Calculated properties

Compound & Space group & Method & Result \\
\hline
wurtzite-stannite Cu2CdGeS4 & Pmn21 & OFR2 & cell volume V (16 atoms) 311.8 Å³ \\
tetragonal Zr2WZn & P4/mmm, no. 123 & DFT-r2SCAN & conventional cell volume (4 atoms) 75.04 Å³; volume per atom 18.76 Å³ \\
monoclinic YCO & C2/m, no. 12 & DFT-HSE06 & unit cell volume 169.5 Å³; number of atoms in the cell 12 \\
monoclinic titanium orthosilicate (TiSiO4) & P2, no. 3 & DFT-PBEsol & unit cell volume (18 atoms) 286.9 Å³ \\
rhombohedral VMo2C2 & R-3m, no. 166 & DFT-r2SCAN & unit-cell volume (hexagonal axes, Z = 3) 165.4 Å³ \\
V2MoSi & P42/mmc & DFT-r2SCAN & unit cell volume (Z = 2) 107.3 Å³; volume per atom 13.41 Å³ \\
RhAl4 & I4/m & MACE-MPA-0 (machine-learned potential) & unit cell volume 148.8 Å³; number of formula units Z 2; volume per atom 14.88 Å³ \\
trigonal thulium oxysulfide (Tm2O2S) & P-3m1, no. 164 & DFT-HSE06 & unit cell volume 77.55 Å³; number of atoms in the cell 5; volume per atom 15.51 Å³ \\